Calculated properties

Calculations on Mn3Ni3AsP2 (P-6, No. 174) with SevenNet-l3i5 (machine-learned potential) (remark: not the ground state) yield a unit cell volume (Z = 1) of 107.4 Å³ and a volume per atom of 11.93 Å³. Calculations on Ta2W (Cmcm, No. 63) with PET-OMat-S (machine-learned potential) yield a unit cell volume (12 atoms) of 209.7 Å³. Calculations on Ca2Cu3As (R-3m) with PET-OMat-S (machine-learned potential) yield a unit cell volume (hexagonal axes, 18 atoms) of 325.4 Å³. With PBEsol, we obtain for KTP-type RbTiPO5 a unit cell volume of 890.7 Å³, a number of atoms in the cell of 64 and a volume per atom of 13.92 Å³. Calculations on ZnHgSTe (Pmm2, No. 25) with PBEsol yield a unit cell volume of 105.7 Å³ and a number of formula units Z of 1. With r2SCAN, we obtain for ZrTiSb2 (P21, No. 4) a unit cell volume (8 atoms) of 170.6 Å³ and a volume per atom of 21.33 Å³. Calculations on Ca6Pd2Au (Immm, No. 71) with r2SCAN yield a unit cell volume (Z = 4) of 1023 Å³. Calculations on Mg4PbSi (R3m, No. 160) with vdW-DF-cx yield a unit cell volume (hexagonal axes, 18 atoms) of 431.9 Å³ and a volume per atom of 23.99 Å³.